Simulation summary

r2SCAN predicts that N₂Ti₃Zn(101̄1) in P6₃/mmc, hexagonal (outermost layer Zn (out of ZnN), subsurface Ti, Ti, N (out of ZnN), Ti, N, ZnN and Ti and, on the other side, outermost layer Ti, subsurface N, Zn (out of ZnN), Ti, Ti, Ti, N (out of ZnN) and N) has a mean surface energy of 1.90 J/m² and a mean tensile surface stress averaged over directions of 1.8 N/m. r2SCAN gives Al₂Tb₃(100) in P4₂/mnm, tetragonal (outermost layer 2 Al, subsurface Tb and, on the other side, outermost layer 2 Tb, subsurface 2 Al) a mean surface energy of 1.17 J/m² and a mean tensile surface stress averaged over directions of 0.8 N/m.